Simulation summary

* Rb₃AgBe₂F₈ in #164: r2SCAN average Bader volume per Rb atom 24.8 Å³, average Bader volume per Ag atom 18.2 Å³, average Bader volume per Be atom 1.3 Å³, average Bader volume per F atom 15.7 Å³